First-principles data

Task: estimate the MACE-MPA-0 (machine-learned potential) result for Fe2CoGe (F-43m) (remark: without LO-TO splitting).
Answer: maximum zone-center phonon frequency (no LO-TO splitting) 239 cm^-1

Task: estimate the r2SCAN with HSE06 band edges result for the InPt/HfSiO<sub>4</sub> interface (remark: a learned potential made the glass; doubtful).
Answer: Schottky barrier height for holes 4.476 eV